First-principles data

| compound | space group | functional | result |
|---|---|---|---|
| trigonal C1 Mo2 N1 Ti4 | P-3m1, No. 164 | DFT (PBE) | cell volume V 106.9 Å³; number of atoms in the cell 8; volume per atom 13.37 Å³ |
| triclinic Ag2 Ga2 Mg2 S5 Se1 | P1, No. 1 | PET-OMat-S (machine-learned potential) | cell volume V 277.5 Å³; number of atoms in the cell 12 |
| tetragonal SiS2 | - | SevenNet-l3i5 (machine-learned potential) | cell volume V 279.7 Å³; number of atoms in the cell 12 |
| tetragonal Ag2 Ge1 Mn1 S4 | I-4, No. 82 | DFT (r2SCAN) | cell volume V 353.3 Å³; number of atoms in the cell 16 |
| TiCoIrPt | Pmmm | DFT (r2SCAN) | cell volume V 55.24 Å³; number of formula units Z 1; volume per atom 13.81 Å³ |
| orthorhombic C16H8O3 | P212121, No. 19 | r2SCAN+D3(BJ) | cell volume V (Z = 4) 1067 Å³ |
| cubic Mg-Sn compound Mg7Sn | Fm-3m, No. 225 | DFT (PBEsol) | cell volume V (Z = 4) 720.9 Å³; volume per atom 22.53 Å³ |
| tetragonal Pd-Cu-Zn compound PdCuZn | I4mm, No. 107 | r2SCAN-L | cell volume V 81.21 Å³; number of formula units Z 2; volume per atom 13.53 Å³ |
| rhombohedral lutetium bismuth telluride LuBiTe3 | R3m, No. 160 | r2SCAN+rVV10 | cell volume V (hexagonal axes) 504.5 Å³; number of atoms in the cell 15 |
| tetragonal Nb-Mo-Rh compound Nb6MoRh | I4/mmm, No. 139 | DFT (r2SCAN) | cell volume V 273.9 Å³; number of atoms in the cell 16 |
| hexagonal potassium zinc phosphide KZnP | P63/mmc, No. 194 | PET-OMat-S (machine-learned potential) | cell volume V (6 atoms) 150.1 Å³ |
| monoclinic indium aluminum arsenide In3AlAs4 | Pm, No. 6 | hybrid DFT (HSE06) | cell volume V 215.7 Å³; number of atoms in the cell 8 |
| tetragonal magnesium cadmium tin arsenide Mg5CdSn6As12 | I-4, No. 82 | DFT (r2SCAN) | cell volume V (48 atoms) 1329 Å³ |
| monoclinic As2 La4 Se1 Sn1 | P2/m, No. 10 | r2SCAN+rVV10 | cell volume V 244.8 Å³; number of formula units Z 1 |
| monoclinic vanadium iron sulfide V2FeS4 | C2/m, No. 12 | DFT (PBEsol) | cell volume V (14 atoms) 191.1 Å³ |
| tetragonal Hg4 Pb1 Se4 Te1 | I-4m2, No. 119 | DFT (PBEsol) | cell volume V (Z = 2) 636.2 Å³ |
| trigonal cadmium bismuth selenide Cd2Bi2Se5 | P-3m1, No. 164 | DFT-LDA | cell volume V (Z = 1) 222.8 Å³; volume per atom 24.76 Å³ |
| Zr2TiC | P-6m2 | BEEF-vdW | cell volume V (Z = 2) 137.8 Å³ |
| rhombohedral C1 Ge8 Pb1 | R3m, No. 160 | hybrid DFT (HSE06) | cell volume V (hexagonal axes, 30 atoms) 667.5 Å³ |
| rhombohedral Co-Ag-Cu compound Co2AgCu2 | R-3m, No. 166 | MACE-MPA-0 (machine-learned potential) | cell volume V (hexagonal axes) 194.1 Å³; number of atoms in the cell 15 |
| monoclinic gold silicide Au5Si3 | C2, No. 5 | DFT (r2SCAN) | cell volume V (Z = 8) 1200 Å³ |
| monoclinic magnesium ruthenium oxide Mg3RuO5 | Cm, No. 8 | DFT (r2SCAN) | cell volume V (144 atoms) 1515 Å³ |
| hexagonal Sm-Cd compound SmCd2 | P6/mmm, No. 191 | DFT (r2SCAN) | cell volume V 75.39 Å³; number of atoms in the cell 3 |
| tetragonal Cl1 I1 Tl1 | I4/mmm, No. 139 | r2SCAN+rVV10 | cell volume V (Z = 4) 428.4 Å³; volume per atom 35.70 Å³ |
| monoclinic Co2 Ni1 P6 Si3 | C2, No. 5 | MACE-MPA-0 (machine-learned potential) | cell volume V (24 atoms) 395.2 Å³ |
| rhombohedral lead bismuth selenide PbBi2Se4 | R-3m, No. 166 | DFT (r2SCAN) | cell volume V (hexagonal axes) 630.4 Å³; number of formula units Z 3 |
| tetragonal sodium ruthenium phosphide Na3Ru2P2 | I4/mmm, No. 139 | DFT (r2SCAN) | cell volume V (14 atoms) 296.1 Å³ |
| NaCl-type ZnS | - | BEEF-vdW | cell volume V (8 atoms) 135.7 Å³; volume per atom 16.96 Å³ |
| Ba8Sb10O27 | R3 | DFT (r2SCAN) | cell volume V (hexagonal axes, 135 atoms) 2145 Å³ |
| hexagonal sodium selenide Na2Se | P63/mmc, No. 194 | PBE+D4 | cell volume V (6 atoms) 135.9 Å³ |
| trigonal aluminum indium gallium oxide Al2InGaO6 | P-3m1, No. 164 | MACE-MPA-0 (machine-learned potential) | cell volume V (10 atoms) 105.3 Å³ |
| rhombohedral Sr-Mg-Al compound Sr3MgAl8 | R3m, No. 160 | DFT (r2SCAN) | cell volume V (hexagonal axes) 804.6 Å³; number of formula units Z 3 |